NiMnSe2 (P-3m1) was studied in r2SCAN, where its Ni-projected mean phonon frequency equals 148 cm^-1, its Mn-projected mean phonon frequency equals 140 cm^-1 and its Se-projected mean phonon frequency equals 145 cm^-1.

Ca3SeO6 (R-3) was studied in r2SCAN, where its Ca-projected mean phonon frequency equals 243 cm^-1, its Se-projected mean phonon frequency equals 320 cm^-1 and its O-projected mean phonon frequency equals 438 cm^-1.

CrTiTaO6 (P42nm) was studied in r2SCAN+U, where its Cr-projected mean phonon frequency equals 308 cm^-1, its Ti-projected mean phonon frequency equals 293 cm^-1, its Ta-projected mean phonon frequency equals 158 cm^-1 and its O-projected mean phonon frequency equals 462 cm^-1.

Within r2SCAN+U, MnGa2F6 (C2/c) is found to have a Mn-projected mean phonon frequency of 205 cm^-1, a Ga-projected mean phonon frequency of 220 cm^-1 and a F-projected mean phonon frequency of 280 cm^-1.

Within r2SCAN+U, FeAlF6 (R-3) is found to have a Fe-projected mean phonon frequency of 287 cm^-1, an Al-projected mean phonon frequency of 453 cm^-1 and a F-projected mean phonon frequency of 332 cm^-1.

Within r2SCAN, TaVO5 (P4/n) is found to have a Ta-projected mean phonon frequency of 167 cm^-1, a V-projected mean phonon frequency of 428 cm^-1 and an O-projected mean phonon frequency of 436 cm^-1.

Rb2Nb3Cl9 (C2/m) was studied in r2SCAN+rVV10, where its Rb-projected mean phonon frequency equals 73 cm^-1, its Nb-projected mean phonon frequency equals 214 cm^-1 and its Cl-projected mean phonon frequency equals 194 cm^-1.

MgZnTe2 (Cm) was studied in r2SCAN+rVV10, where its Mg-projected mean phonon frequency equals 237 cm^-1, its Zn-projected mean phonon frequency equals 132 cm^-1 and its Te-projected mean phonon frequency equals 103 cm^-1.

Rb3K5H8 (R-3m) was studied in r2SCAN, where its Rb-projected mean phonon frequency equals 66 cm^-1, its K-projected mean phonon frequency equals 98 cm^-1 and its H-projected mean phonon frequency equals 582 cm^-1.

Ca3MoN3 (Cmcm) was studied in r2SCAN, where its phonon band centre equals 297 cm^-1, its Debye temperature θ_D from the average phonon frequency equals 569 K, its widest gap in the phonon density of states equals 112 cm^-1, its vibrational zero-point energy equals 55.2 meV/atom and its constant-volume specific heat (Cv, 298 K) equals 0.560 kJ/(kg K).

CaIrF6 (R-3) was studied in r2SCAN, where its Ca-projected mean phonon frequency equals 217 cm^-1, its Ir-projected mean phonon frequency equals 188 cm^-1 and its F-projected mean phonon frequency equals 287 cm^-1.

Within r2SCAN, NaCaVO4 (Cmcm) is found to have a Na-projected mean phonon frequency of 171 cm^-1, a Ca-projected mean phonon frequency of 218 cm^-1, a V-projected mean phonon frequency of 423 cm^-1 and an O-projected mean phonon frequency of 419 cm^-1.

Within r2SCAN+rVV10, Ba2YSe3 (C2/m) is found to have a Ba-projected mean phonon frequency of 93 cm^-1, an Y-projected mean phonon frequency of 120 cm^-1 and a Se-projected mean phonon frequency of 130 cm^-1.

Within r2SCAN, InNbTeO5(TeO3) (Pca21) is found to have an In-projected mean phonon frequency of 156 cm^-1, a Nb-projected mean phonon frequency of 250 cm^-1, a Te-projected mean phonon frequency of 184 cm^-1 and an O-projected mean phonon frequency of 426 cm^-1.

CoAsS (cobalt sulfarsenide) (P213) was studied in r2SCAN, where its Co-projected mean phonon frequency equals 262 cm^-1, its As-projected mean phonon frequency equals 214 cm^-1 and its S-projected mean phonon frequency equals 327 cm^-1.

Pb2HgCrO6 (P-1) was studied in r2SCAN+rVV10, where its Pb-projected mean phonon frequency equals 82 cm^-1, its Hg-projected mean phonon frequency equals 98 cm^-1, its Cr-projected mean phonon frequency equals 440 cm^-1 and its O-projected mean phonon frequency equals 399 cm^-1.